Computed values

Task: estimate the r²SCAN result for Ti2Ni2AlP (R3m).
Answer: theoretical E_gap 0.5 eV

Task: estimate the HSE result for cubic RbGeI3 (Pm-3m, no. 221).
Answer: theoretical E_gap 0.8 eV

Q: What does optB88-vdW give for orthorhombic Al3PN2 (Cmc2_1, no. 36)?
A: The theoretical E_gap is 2.6 eV.

Task: estimate the HSE06@PBE result for monoclinic Cd3ZnS2Se2 (Pm, no. 6).
Answer: theoretical E_gap 1.6 eV